Crystal  Symmetry  Method  Computed band gap of the nonpolar reference structure [eV]
wurtzite-stannite Cu2CdGeS4  Pmn21  r²SCAN  0.28